First-principles data

r²SCAN+U+rVV10 run on triclinic MnSb2F12 [P-1, triclinic] finished: elastic tensor component C44 = 15.7 GPa, elastic tensor component C55 = 12.9 GPa, elastic tensor component C66 = 15.3 GPa, elastic tensor component C14 = 4.2 GPa, elastic tensor component C15 = 3.6 GPa, elastic tensor component C16 = 0.1 GPa
r²SCAN+U run on orthorhombic MnPt3O6 [Cmmm, orthorhombic] finished: elastic tensor component C11 = 360 GPa, elastic tensor component C12 = 170 GPa, elastic tensor component C13 = 132 GPa, elastic tensor component C22 = 356 GPa, elastic tensor component C23 = 152 GPa, elastic tensor component C33 = 333 GPa
r²SCAN+U run on C8H8N2Na2O14U [P-1] finished: elastic tensor component C11 = 43.4 GPa, elastic tensor component C12 = 29.4 GPa, elastic tensor component C13 = 23.0 GPa, elastic tensor component C22 = 54.1 GPa, elastic tensor component C23 = 18.7 GPa, elastic tensor component C33 = 57.9 GPa
r²SCAN run on monoclinic LaZnIn4 [P2_1/m, monoclinic] finished: elastic tensor component C46 = -0.4 GPa
r²SCAN+rVV10 run on monoclinic Y4Bi2AsP [P2/m, monoclinic] finished: elastic tensor component C11 = 127 GPa, elastic tensor component C12 = 37.1 GPa, elastic tensor component C13 = 52.1 GPa, elastic tensor component C22 = 127 GPa, elastic tensor component C23 = 52.3 GPa, elastic tensor component C33 = 120 GPa
r²SCAN+rVV10 run on monoclinic Sn6Te3SeS2 [C2/m, monoclinic] finished: elastic tensor component C46 = 23.3 GPa
r²SCAN run on tetragonal Mg4NiZn [I4/mcm, tetragonal] finished: elastic tensor component C11 = 74.6 GPa, elastic tensor component C12 = 65.1 GPa, elastic tensor component C13 = 27.5 GPa, elastic tensor component C33 = 113 GPa, elastic tensor component C44 = 26.8 GPa, elastic tensor component C66 = 37.4 GPa
r²SCAN+rVV10 run on monoclinic C16H30N2O4 [C2, monoclinic] finished: elastic tensor component C44 = 4.7 GPa, elastic tensor component C55 = 5.1 GPa, elastic tensor component C66 = 10.4 GPa, elastic tensor component C15 = -0.3 GPa, elastic tensor component C25 = -0.7 GPa, elastic tensor component C35 = -3.4 GPa
r²SCAN+rVV10 run on orthorhombic RbAgCu2Cl4 [I222, orthorhombic] finished: elastic tensor component C44 = 5.5 GPa, elastic tensor component C55 = 5.6 GPa, elastic tensor component C66 = 10.2 GPa
r²SCAN run on orthorhombic LuPtGe [Pnma, orthorhombic] finished: elastic tensor component C11 = 207 GPa, elastic tensor component C12 = 71.7 GPa, elastic tensor component C13 = 81.8 GPa, elastic tensor component C22 = 243 GPa, elastic tensor component C23 = 151 GPa, elastic tensor component C33 = 234 GPa
r²SCAN run on Ag3AuZn [C2/m] finished: elastic tensor component C11 = 148 GPa, elastic tensor component C12 = 103 GPa, elastic tensor component C13 = 74.4 GPa, elastic tensor component C22 = 137 GPa, elastic tensor component C23 = 99.9 GPa, elastic tensor component C33 = 159 GPa
r²SCAN run on CaY3Ag4 [P4/mmm] finished: elastic tensor component C11 = 101 GPa, elastic tensor component C12 = 40.3 GPa, elastic tensor component C13 = 48.9 GPa, elastic tensor component C33 = 90.9 GPa, elastic tensor component C44 = 30.2 GPa, elastic tensor component C66 = 22.8 GPa